Computed values

Q: What does HSE06+D3(BJ) give for YSeF [P-6m2]?
A: The unit-cell volume is 52.64 Å³, the number of formula units Z is 1 and the volume per atom is 17.55 Å³.

Q: What does r2SCAN+rVV10 give for InSiSe3 [C2/m]?
A: The volume of the unit cell is 506.8 Å³ and the number of atoms in the cell is 20.

Task: estimate the DFT (PBE) result for Ag3Sn [Pm-3m].
Answer: unit cell volume (Z = 1) 77.61 Å³ and volume per atom 19.40 Å³

Q: What does r2SCAN0 give for Mg16ThSi7O32 [P-43m]?
A: The cell volume (56 atoms) is 540.4 Å³.

Q: What does rVV10 give for GeBi2Te4 [R3m]?
A: The unit cell volume (hexagonal axes) is 716.8 Å³ and the number of formula units Z is 3.

Task: estimate the GAM result for KAgC2N2 [C2/m].
Answer: conventional cell volume 296.4 Å³ and number of atoms in the cell 12

Q: What does r2SCAN+U+rVV10 give for MnCl [I4/mmm]?
A: The conventional cell volume is 177.1 Å³ and the number of atoms in the cell is 8.

Q: What does PET-OMat-S (machine-learned potential) give for Cu2CrInO4 [C2/m] (remark: not the ground state)?
A: The unit cell volume is 205.5 Å³ and the number of formula units Z is 2.

Q: What does DFT (r2SCAN) give for Y3BO6 [Pnma]?
A: The cell volume V (40 atoms) is 523.6 Å³.

Task: estimate the r2SCAN+D3(BJ) result for Mg6HfO8 [Fm-3m].
Answer: conventional cell volume 619.2 Å³, number of formula units Z 4 and volume per atom 10.32 Å³

Task: estimate the DFT (r2SCAN) result for HfZr2C2 [C2/c].
Answer: unit cell volume 309.6 Å³ and number of atoms in the cell 20

Q: What does r2SCAN+rVV10 give for Pb2Sb2Te4S [P-3m1]?
A: The unit-cell volume (Z = 1) is 284.8 Å³.

Task: estimate the DFT (PBEsol) result for W3GeSi5 [Cm].
Answer: unit cell volume (Z = 2) 245.4 Å³

Q: What does r2SCAN+rVV10 give for PtRh2Se5 [R-3m]?
A: The volume of the conventional unit cell (hexagonal axes, 24 atoms) is 489.4 Å³ and the volume per atom is 20.39 Å³.

Task: estimate the DFT-LDA result for CdInAsS [R3m].
Answer: cell volume V (hexagonal axes, 12 atoms) 306.4 Å³

Task: estimate the DFT (r2SCAN) result for BaSrZrSnO6 [F-43m].
Answer: conventional cell volume 565.5 Å³ and number of formula units Z 4